Calculated properties

formula & symmetry & case & functional & remark & result \\
\hline
Fe4LaSr3O12 & Im-3m & - & r2SCAN+U & - & bulk modulus B_0 173 GPa \\
PdK2RbF5 & P4/mbm & - & r²SCAN & - & bulk modulus B_0 31 GPa \\
BaAl2 & P6/mmm & - & r²SCAN & - & imaginary part of the dielectric constant due to interband transitions at 3 eV 11; imaginary part of the dielectric constant due to interband transitions at 5 eV 6.2 \\
Sb2S3O12 & P2_1/c & Co on the Sb site (Co(Sb)), on the 4e position, fractional coordinates 0.35, 0.06, 0.78 & HSE06 & - & (0/+) donor level above the valence band 0.70 eV; (0/+) donor level below the conduction band 4.88 eV; (-/0) acceptor level above the valence band 0.82 eV; (-/0) acceptor level below the conduction band 4.76 eV; (2-/-) double acceptor level above the valence band 5.27 eV; (2-/-) double acceptor level below the conduction band 0.31 eV \\
CaSi2O5 & Pbam & - & HSE06 & - & computed energy gap 7.27 eV \\
CsCl-type AgLi & Pm-3m & - & r²SCAN & - & stiffness matrix element C11 50.4 GPa; stiffness matrix element C12 44.7 GPa; stiffness matrix element C44 31.4 GPa \\
GaRh5La2B2 & P4/mbm & - & r²SCAN & - & imaginary part of the dielectric constant due to interband transitions at 3 eV 15; imaginary part of the dielectric constant due to interband transitions at 5 eV 13 \\
SnTe3 & P4/mmm & - & r2SCAN+rVV10 & - & density 6.55 g/cm^3; energy above the lowest-energy combination of other phases 60 meV atom⁻¹; cohesive energy 2.83 eV per atom; D(E_F) 0.44 per eV per atom \\
VSnAs2 & Pmmn & - & r2SCAN+rVV10 & - & volume 20.0 A^3/atom \\
AgPd5Mg3 & P6_3/mcm & - & r²SCAN & - & plasma energy ħω_p 5.39 eV; √⟨v_F²⟩ 7.38 ×10⁵ m/s; electrical resistivity times electron MFP 13.0 ×10⁻¹⁶ Ω m²; lowest Drude plasma frequency 5.38 eV; maximum plasma energy ħω_p 5.41 eV; ρλ product along the best axis 12.2 ×10⁻¹⁶ Ω m² \\
Fe2PtPd & P4/mmm & - & HISS & doubtful: the run may have ended in a false, metastable or unconverged electronic or spin state & magnetic moment per atom 1.79 μB/atom \\
CuAsO3 & Pnna & - & r²SCAN & - & formation enthalpy -0.92 eV per atom \\
CeK2Se3 & C2/m & - & r2SCAN+rVV10 shifted to the HSE06 gap & - & computed onset–gap separation (E_onset − E_gap) 0.09 eV; direct absorption onset at α = 10 μm⁻¹ 2.22 eV; α at 589 nm (direct transitions only) 0.30 per μm; theoretical maximum power conversion efficiency of a 0.5 μm thick solar cell from direct absorption 19.1 % \\
Cu3Cr4(PO4)6 & P-1 & - & r2SCAN+U & - & elastic shear modulus 66.9 GPa; Young's modulus of elasticity 174 GPa; lateral contraction ratio ν 0.30; density 4.06 g/cm^3; bulk modulus 143 GPa; universal elastic anisotropy (A_U) 1.1 \\
CdSnTe2 & P3m1 & - & LDA & - & min. optical phonon freq. at Γ (imag. as negative) 16.74 cm-1 \\
Te-Ge-Se-Sb glass (7 at.% Ge, 7 at.% Se and 6 at.% Sb, balance Te) & - & - & r2SCAN+rVV10 & a learned potential made the glass & density 5.579 g/cm^3; Young's modulus of elasticity 18.404 GPa; ⟨CN⟩ 2.393; mean bond length ⟨d⟩ 2.776 Å; energy of formation ΔE_f 0.068 eV per atom \\
MgB2SeS3 & Cm & ε_biax = +2.25% in the (100) plane & HSE06+BSE & - & binding energy of the first direct exciton 0.277 eV; index of refraction at 589 nm (excitons included) 2.445 \\
NbDyO4 & I4_1/a & O interstitial (O(i)) & r2SCAN with HSE06 band edges & - & no-phonon line energy for electron trapping by the defect in charge state 0 2.79 eV; classical energy barrier to non-radiative electron capture by the defect in charge state 0 0.01 eV \\
HgCd4Se2Te3 & R3m & - & PET-MAD-S 1.6+D3(BJ) (machine-learned potential) & - & Voigt–Reuss–Hill shear modulus 13.15 GPa; aggregate Young's modulus Y (VRH) 35.83 GPa; c11 64.98 GPa; c12 33.60 GPa; c13 30.93 GPa; c33 68.54 GPa \\
Zn2Ir & P4/mmm & - & r²SCAN & - & bare Drude plasma energy 6.56 eV; lowest principal unscreened plasma frequency 5.38 eV; lowest plasmon excitation energy 13.82 eV; Q_LSP (−ε′/ε″) at 633 nm 1.1; solar absorptance at zero transmittance 32 %; daylight transmission at 10 nm thickness 53 % \\
InRuSc2 & P4/mmm & - & PBEsol & - & basal-plane ρλ 21.35 10⁻¹⁶ Ω m²; ρ_0 × λ (∥ c) 11.60 10⁻¹⁶ Ω m² \\
C32H22F10N2O6 & P-1 & Cl on the F site (Cl(F)), Wyckoff position 2i (0.26, 0.74, 0.56), chemical potentials set by the decomposition products & r2SCAN+rVV10 with HSE06 band edges & - & ΔE_f(q = 0) with the Fermi energy at the VBM -0.07 eV \\
Ga2Rh3Nb & P4/mmm & - & r²SCAN & - & Eliashberg coupling constant λ 0.35; relative contribution of the three lowest phonon branches to λ 49 %; critical temperature for superconductivity 0.00 K; superconducting critical temperature T_c (anisotropic calculation) 2.0 K; renormalized Sommerfeld coefficient γ_0(1 + λ_ep) 6.1 mJ/(K² mol of formula units); N(E_F) for both spins 0.32 per eV per atom \\
Zr2NiP & Amm2 & - & r²SCAN & - & partial DOS of Zr 4d states at E_F per eV and Zr atom 0.90; partial DOS of Ni 3d states at E_F per eV and Ni atom 0.55; partial DOS of P 3p states at E_F per eV and P atom 0.051 \\
UPtCsO6 & Imma & - & HSE06 & - & computed band gap including spin-orbit coupling 0.00 eV \\
PdGeS & Pca21 & electrons & r2SCAN+SOC & The undoped crystal's own electrons and holes change the coefficient by 10 μV/K or more up to 10¹⁹ per cm³ at 600 K and up to 10²⁰ at 900 K, and the second set's often at heavier doping and lower temperature too. Those values hang on the gap, and on giving electrons and holes the same relaxation time. r2SCAN usually makes a gap too narrow. HSE06 gives these bands a gap of 0.46 eV & absolute Seebeck coefficient S(T = 300 K) at doping level N = 1e+18 cm⁻³ -374 μV K⁻¹; absolute Seebeck coefficient S(T = 300 K) at doping level N = 1e+19 cm⁻³ -194 μV K⁻¹; absolute Seebeck coefficient S(T = 300 K) at doping level N = 1e+20 cm⁻³ -70 μV K⁻¹; absolute Seebeck coefficient S(T = 300 K) at doping level N = 1e+21 cm⁻³ -36 μV K⁻¹ \\
CoTaSi & F-43m & - & AM05 & - & min. optical phonon freq. at Γ (imag. as negative) 270.6 cm-1 \\
CrFe & P4/nmm & - & r²SCAN & - & real permittivity ε′ at 633 nm 9.6; optical dielectric constant (imaginary part, 633 nm) 33 \\
NbGdBa2O6 double perovskite & I4/m & - & r²SCAN & - & average phonon frequency of the Ba atoms 92 cm-1; average phonon frequency of the Gd atoms 146 cm-1; average phonon frequency of the Nb atoms 248 cm-1; average phonon frequency of the O atoms 351 cm-1 \\
Sn5In4Mg4 & I4/m & - & r²SCAN & - & Mg–Sn nearest-neighbor distance 3.14 Å; In–Sn nearest-neighbor distance 3.19 Å \\
TlFe3F9 & Amm2 & - & HSE06 & - & computed energy gap 1.20 eV \\
Y2Au4In3 & P-3m1 & - & r²SCAN & - & CIELAB lightness L* 88; a* value -1; CIE b* 8; C* (CIELAB color) 8 \\